DFT results

andalusite (Al2SiO5) by r2SCAN => conduction band edge slope dE_c/dT at 300 K with fixed lattice parameters -0.25 meV/K, zero-point shift ΔE_CBM excluding lattice expansion -255 meV, fixed-lattice ΔE_CBM(300 K) -289 meV
orthorhombic SrSi2O5 [Cmce] by r2SCAN => conduction band edge slope dE_c/dT at 300 K with fixed lattice parameters -0.34 meV/K, zero-point shift ΔE_CBM excluding lattice expansion -250 meV, fixed-lattice ΔE_CBM(300 K) -304 meV